SrCuScTe2S (Cmcm), (130) surface, ending in Cu over SrS | DFT-r2SCAN | calculated electronic band gap of the surface: 0.56 eV
Bi$_6$O$_8$S (01-12) surface (R-3, rhombohedral), outermost layer BiO, subsurface O | DFT-r2SCAN | calculated electronic band gap of the surface: 2.39 eV
K$_2$PdAs$_2$ (100) surface (Cmcm, orthorhombic), outermost layer As, subsurface K$_2$Pd | r2SCAN+rVV10 | calculated electronic band gap of the surface: 0.14 eV
CuSnF$_6$ (032) surface (P-1, triclinic), outermost layer 3 F, subsurface CuSn | DFT-r2SCAN | calculated electronic band gap of the surface: 0.76 eV
monticellite (CaMgSiO$_4$) (Pnma, orthorhombic), (110) face, outermost layer SiO, subsurface 2 O and O | DFT-r2SCAN | calculated electronic band gap of the surface: 3.99 eV
CaPdTeO$_6$ (10-10) surface (P-31c, trigonal), outermost layer Pd (out of PdTe), subsurface half a plane of O, half a plane of O, Te (out of PdTe) and Ca$_2$O$_4$ | DFT-r2SCAN | calculated electronic band gap of the surface: 0.00 eV
CaAl$_2$Se$_2$S$_2$ (001) surface (Cccm, orthorhombic), outermost layer half a plane of Ca, subsurface Se | DFT-r2SCAN | calculated electronic band gap of the surface: 3.46 eV
NiS$_6$F$_2$ (010) surface (C2/m, monoclinic), outermost layer F, subsurface 2 S | r2SCAN+rVV10 | calculated electronic band gap of the surface: 1.16 eV